Simulation summary

optB88-vdW run on VSn3S5Se3 (Cm) (remark: another spin order may be lower) finished: net magnetic moment = 1.03 μB/formula unit
vdW-DF-cx run on WReGa (P4/nmm) finished: total magnetic moment per formula unit = 0.00 μB
DFT-r2SCAN run on V2Mn2Ga (I4mm) finished: magnetic moment per formula unit = 1.10 μB
DFT-r2SCAN run on tetragonal yttrium oxide chloride finished: total magnetic moment per formula unit = 0.00 μB
DFT-r2SCAN run on cubic rubidium trifluoromanganate (remark: not the ground state) finished: magnetic moment = 5.0 μB/formula unit
SCAN+rVV10 run on MnBiO3 (Pm-3m) (remark: another spin order may be lower) finished: net moment per formula unit = 3.78 μB
r2SCAN+rVV10 run on BaAg2SiS4 (I-42m) finished: net magnetisation = 0.00 μB per formula unit
DFT-r2SCAN run on W3N5 (C2) finished: magnetic moment = 0.00 μB per formula unit
PBE+U run on Mn5AgF12 (Cmmm) (remark: another spin order may be lower) finished: net magnetic moment = 23.99 μB per formula unit
r2SCAN+D4 run on S5O8Cl6 (C2) finished: magnetic moment per formula unit = 0.00 μB
DFT-r2SCAN run on MnHf3N4 (Pm-3m) finished: total spin moment per formula unit = 0.00 μB
r2SCAN+U+rVV10 run on RbMgCrCl6 (P312) finished: total magnetic moment = 3.00 μB/formula unit